According to r²SCAN, at 300 K with vibrations, cubic strontium ferrate(IV) has a volume at 300 K with vibrations by r2SCAN of 11.43 Å³ per atom.
At the DFT-r2SCAN level, SnFe4Sb12 (#204) shows a formation energy of 0.09 eV per atom.
At the r²SCAN+rVV10 level, IrCoGe2Si2 (#166) shows a formation energy of -0.25 eV per atom.
According to r²SCAN+rVV10, a nanosheet of Ge2ZrF8 (#12) (3-layer) has a cleavage energy of 0.24 J/m².
At the r²SCAN+U level, AlNiAgF6 (#163) (for T = 600 K) shows a lattice thermal conductivity of 1.3 W/(m K), an isotopically pure lattice thermal conductivity of 1.3 W/(m K), a lattice thermal conductivity in 100 nm grains of 1.2 W/(m K), a lattice thermal diffusivity of 0.43 mm²/s, an isochoric heat capacity of 3.01 MJ/(m³ K) and a heat capacity weighted anharmonic linewidth percent of frequency of 6.2.
According to DFT-r2SCAN, NbPd2 (Immm) has a longest distance from Pd to its first shell of neighbours of 2.827 Å.
At the DFT-HSE06 level, V2Al6ScBe2CsO18 (#166) shows a calculated band gap of 4.90 eV.
According to DFT-r2SCAN, Ba2PdAu4Sn3 (P-4m2) has a density of 9.99 g/cm³.
At the DFT-r2SCAN level, B11C12N9 (Fmm2) shows a shear modulus of 92 GPa and a Young's modulus of 223 GPa.
At the DFT-r2SCAN level, Be2Cr Laves phase shows an elastic constant (C11) of 343 GPa, an elastic constant (C12) of 5.5 GPa, an elastic constant (C13) of 18.4 GPa, an elastic constant (C33) of 337 GPa and an elastic constant (C44) of 172 GPa.
According to DFT-r2SCAN, YLaCN2O2 (#156) (P = 5 GPa) has a volume of 14.7 Å³ per atom.
At the DFT-r2SCAN level, SnNbO4 (Cm) shows an elastic constant (C11) of 246 GPa, an elastic constant (C12) of 147 GPa, an elastic constant (C13) of 82.2 GPa, an elastic constant (C22) of 290 GPa, an elastic constant (C23) of 83.7 GPa and an elastic constant (C33) of 285 GPa.